Mg3ZnO4 (Pm-3m), at 20 GPa by r2SCAN → orientation-averaged phonon thermal conductivity at room temperature 56.51 W m-1 K-1, κl,avg (300 K, no isotope scattering) 61.38 W m-1 K-1
InGa₂Sb₃ (I-4m2, No. 119), at 3 GPa by PET-MAD-S 1.6+D3(BJ) (machine-learned potential) → orientation-averaged phonon thermal conductivity at room temperature 12.59 W m-1 K-1, κL perpendicular to c at room temperature 14.19 W m-1 K-1, κl,avg (300 K, no isotope scattering) 12.72 W m-1 K-1
AlBN₂ (P-4m2, No. 115) by PET-MAD-S 1.6 (machine-learned potential) → orientation-averaged phonon thermal conductivity at room temperature 108.2 W m-1 K-1, κL perpendicular to c at room temperature 119.3 W m-1 K-1, κL,c(300 K) 86.01 W m-1 K-1, κl,avg (300 K, no isotope scattering) 110.8 W m-1 K-1
ordered Mg₀.₂₅Cd₀.₇₅Se (P-43m, No. 215) by r2SCAN → orientation-averaged phonon thermal conductivity at room temperature 5.921 W m-1 K-1, κl,avg (300 K, no isotope scattering) 6.037 W m-1 K-1